Calculated properties

Formula & Symmetry & Theory & Result \\
\hline
Au1 Mg3 Zn2 & No. 123 & r2SCAN meta-GGA & bare Drude plasma energy 8.03 eV; minimum unscreened plasma energy over polarizations 7.47 eV; lowest plasmon frequency 10.77 eV; plasmonic quality factor −ε$_{1}$/ε$_{2}$ at 633 nm 2.4; total solar absorptance of an opaque surface 13 %; fraction of daylight transmitted by a 10-nm-thick film 21 % \\
Ge7 Ir2 La3 & No. 65 & r2SCAN meta-GGA & bare Drude plasma energy 3.52 eV; minimum unscreened plasma energy over polarizations 2.27 eV; lowest plasmon frequency 15.40 eV; total solar absorptance of an opaque surface 44 %; fraction of daylight transmitted by a 10-nm-thick film 20 %; width of the hyperbolic region 0.00 eV \\